DFT results

La3Cu3Sb4 (space group I-43d), tellurium atom occupying an antimony lattice site, under the most favorable growth conditions for the defect
functional: r²SCAN with HSE06 band edges
formation energy in the +1 charge state with the Fermi level at the valence band maximum: 0.27 eV
formation energy in the 0 charge state with the Fermi level at the valence band maximum: 0.80 eV

ZnGa2S4 (space group P-42m), gallium vacancy defect, under the most favorable growth conditions for the defect
functional: r²SCAN with HSE06 band edges
remark: further charges may be stable
formation energy in the +1 charge state with the Fermi level at the valence band maximum: 0.97 eV
formation energy in the 0 charge state with the Fermi level at the valence band maximum: 2.40 eV
formation energy in the -1 charge state with the Fermi level at the valence band maximum: 3.82 eV
formation energy in the -2 charge state with the Fermi level at the valence band maximum: 5.98 eV
formation energy in the -3 charge state with the Fermi level at the valence band maximum: 8.18 eV

Cu6Zn3Sn3Se4S8 (space group Cm), sulfur antisite on the selenium site, Wyck. 2a, frac. coords. 0.22 0 0.42, most defect-favoring growth limit
functional: r²SCAN with HSE06 band edges
formation energy in the 0 charge state with the Fermi level at the valence band maximum: -0.03 eV

Na2HgO2 (space group I4/mmm), native mercury interstitial, under the most favorable growth conditions for the defect
functional: r²SCAN with HSE06 band edges
remark: further charges may be stable
formation energy in the 0 charge state with the Fermi level at the valence band maximum: 2.74 eV

CaLaAgTe3 (space group P21/m), vanadium atom occupying a calcium lattice site, under the most favorable growth conditions for the defect
functional: r²SCAN+rVV10 with HSE06 band edges
remark: further charges may be stable
formation energy in the +2 charge state with the Fermi level at the valence band maximum: 0.77 eV
formation energy in the +1 charge state with the Fermi level at the valence band maximum: 0.35 eV
formation energy in the 0 charge state with the Fermi level at the valence band maximum: 0.52 eV

SbAsTeSe2 (space group R3m), As vacancy, in the growth that favours it most
functional: r²SCAN+rVV10 with HSE06 band edges
formation energy in the +1 charge state with the Fermi level at the valence band maximum: 0.82 eV
formation energy in the 0 charge state with the Fermi level at the valence band maximum: 0.74 eV
formation energy in the -1 charge state with the Fermi level at the valence band maximum: 0.74 eV
formation energy in the -2 charge state with the Fermi level at the valence band maximum: 0.74 eV
formation energy in the -3 charge state with the Fermi level at the valence band maximum: 0.75 eV

fergusonite LaNbO4 (space group C2/c), N on O's site, site 8f at 0.24 0.47 0.18, in the growth that favours it most
functional: r²SCAN with HSE06 band edges
formation energy in the +3 charge state with the Fermi level at the valence band maximum: -2.57 eV
formation energy in the +2 charge state with the Fermi level at the valence band maximum: -1.48 eV
formation energy in the 0 charge state with the Fermi level at the valence band maximum: 2.52 eV
formation energy in the -1 charge state with the Fermi level at the valence band maximum: 4.48 eV

Mg2(SeO3)F2 (space group Pnma), fluorine antisite on the oxygen site, 4c site (0.16, 0.25, 0.1), most favorable growth conditions for this defect
functional: r²SCAN with HSE06 band edges
formation energy in the +1 charge state with the Fermi level at the valence band maximum: -1.44 eV
formation energy in the -1 charge state with the Fermi level at the valence band maximum: 5.37 eV